Simulation summary

1. Ti-Rh-Zn compound Ti5Rh4Zn [P4/mmm]: r²SCAN reflectance at 450 nm 44 %, reflectance at 550 nm 41 %, reflectance at 633 nm 48 %, reflectance at 650 nm 50 %
2. Sr-Mg-Al compound SrMg8Al4 [I4/mmm]: r²SCAN reflectance at 450 nm 79 %, reflectance at 550 nm 78 %, reflectance at 633 nm 78 %, reflectance at 650 nm 78 %
3. Co8MnS8 [Fm-3m]: r²SCAN reflectance at 450 nm 55 %, reflectance at 550 nm 54 %, reflectance at 633 nm 55 %, reflectance at 650 nm 55 %
4. magnesium zirconium indium nitride (MgZr4InN2) [P-6m2]: r²SCAN reflectance at 450 nm 49 %, reflectance at 550 nm 51 %, reflectance at 633 nm 50 %, reflectance at 650 nm 50 %
5. V-Cr-Ni compound V4Cr3Ni [Pmmm]: r²SCAN reflectance at 450 nm 59 %, reflectance at 550 nm 54 %, reflectance at 633 nm 52 %, reflectance at 650 nm 51 %
6. Ni-Pd-Zn compound NiPd4Zn3 [P4/mmm]: r²SCAN reflectance at 450 nm 55 %, reflectance at 550 nm 58 %, reflectance at 633 nm 59 %, reflectance at 650 nm 59 %
7. Y2Pd3GaSn4 [P-4m2]: r²SCAN reflectance at 450 nm 53 %, reflectance at 550 nm 54 %, reflectance at 633 nm 54 %, reflectance at 650 nm 53 %
8. Ba-Pd-In compound BaPdIn6 [P4/mmm]: r²SCAN reflectance at 450 nm 63 %, reflectance at 550 nm 61 %, reflectance at 633 nm 60 %, reflectance at 650 nm 59 %
9. barium indium iridium oxide (Ba2InIrO6) [Fm-3m]: r²SCAN reflectance at 450 nm 20 %, reflectance at 550 nm 19 %, reflectance at 633 nm 23 %, reflectance at 650 nm 22 %
10. nickel antimonide (Ni2Sb3) [R-3c]: r²SCAN reflectance at 450 nm 59 %, reflectance at 550 nm 61 %, reflectance at 633 nm 61 %, reflectance at 650 nm 62 %
11. calcium platinum indium silicide (Ca2Pt4InSi3) [P-4m2]: r²SCAN reflectance at 450 nm 51 %, reflectance at 550 nm 58 %, reflectance at 633 nm 62 %, reflectance at 650 nm 63 %
12. Rh-Pt-Sn compound RhPtSn2 [Pmc21]: r²SCAN reflectance at 450 nm 50 %, reflectance at 550 nm 52 %, reflectance at 633 nm 55 %, reflectance at 650 nm 55 %